Compound  Space group  Functional  Largest local magnetic moment (spin contribution) [μB]  measured
CsVI₃  P6₃/mmc  PBEsol0  2.676  ordered moment 1.64 μB (CsNiCl3 type, for V, neutron diffraction)